Holes in BaGa2H2 (P-3m1) was studied in HSE06+SOC, where its highest power factor over relaxation time (300 K) equals 2.5 ×10¹⁰ W/(m K² s), its highest power factor over relaxation time (600 K) equals 7.9 ×10¹⁰ W/(m K² s) and its highest power factor over relaxation time (900 K) equals 17 ×10¹⁰ W/(m K² s).